According to LDA, orthorhombic MgHgZn2O4 (Pmm2) (remark: doubtful: the gap is so narrow that the bands may be inverted) has a direction-averaged hole mass mh (harmonic mean) of 1.686 mₑ.
At the r2SCAN level, triclinic CrNi4Pt7 (P-1) shows an absolute local spin moment on Cr including SOC of 3.05 μ_B, an absolute local spin moment on Ni including SOC of 0.88 μ_B, an absolute local spin moment on Pt including SOC of 0.27 μ_B and a net spin magnetic moment including spin–orbit interaction of 1.80 μB per formula unit.
At the r2SCAN+U and HSE06 level, trigonal SrNi2F6 (P-31m) shows an ε_inf of 2.17, a vibrational part of the static dielectric constant of 3.62, a refractive index of 1.47, an optical anisotropy Δn of 0.027, a normal-incidence reflectance below the band gap of 0.037 and an electronic polarizability of 8.36 Å³ per formula unit.
According to r2SCAN+rVV10, Sr5Sn2Te2 (Cmce) has a mean atoms-in-molecules (AIM) charge on Sr of 1.37 e, a mean atoms-in-molecules (AIM) charge on Sn of -1.88 e and a mean atoms-in-molecules (AIM) charge on Te of -1.55 e.